Simulation summary

According to r2SCAN+rVV10, Mg2Al2Te2S3 (space group P-3m1) has a vibrational entropy (50 K) of 27.9 J/(mol K), a vibrational entropy (100 K) of 86.4 J/(mol K), a vibrational entropy (200 K) of 192.6 J/(mol K), a vibrational entropy (298 K) of 270.0 J/(mol K), a vibrational entropy (600 K) of 418.5 J/(mol K) and a vibrational entropy (1000 K) of 531.0 J/(mol K). At the r2SCAN meta-GGA level, barium silver plutonium oxide (Ba3Ag2PuO9) (space group P-3m1) shows an energy above hull of 27 meV/atom, a cohesive energy of 4.81 eV/atom, a states at Fermi level of 0.14 per eV per atom, an unenhanced Sommerfeld coefficient of 5.0 mJ/(mol K²), a density of 7.42 g/cm³ and a formation energy with spin-orbit coupling of -2.144 eV/atom.